Simulation summary

With r2SCAN meta-GGA, we obtain for La8GeAs3Se4 in R-3m an electron–phonon coupling constant λ of 0.23, a Σλ_ν/λ for the three lowest phonon branches (ν = 1–3) of 3 %, a critical temperature for superconductivity of 0.00 K, a superconducting critical temperature T<sub>c</sub> (anisotropic calculation) of 0.00 K, a phonon-enhanced Sommerfeld coefficient of 16 mJ/(K² mol of formula units) and a spin-summed Fermi-level DOS of 0.34 per eV per atom.
With r2SCAN+U, we obtain for CaCr4(PO4)4 in P1 a net spin moment of 0.00 μB per atom.
With r2SCAN meta-GGA, we obtain for hexagonal La<sub>3</sub>UO<sub>6</sub>Cl<sub>3</sub> in #176 (T = 600 K) a cutoff frequency for 50% of the phonon heat transport in 100 nm grains of 56 cm⁻¹ and a cutoff frequency for 90% of the phonon heat transport in 100 nm grains of 424 cm⁻¹.
Calculations on chalcopyrite LiInTe<sub>2</sub> with revPBE yield a formation energy per atom of -0.66 eV per atom.